First-principles data

formula; symmetry; functional; result
Mg8Rh2In; C2/m; r²SCAN; C46 3.6 GPa
C11H8Cl2N2OZn; C2/c; r²SCAN+rVV10; "C44 10.3 GPa; C55 9.6 GPa; C66 5.0 GPa; C15 1.5 GPa; C25 -1.4 GPa; C35 5.8 GPa"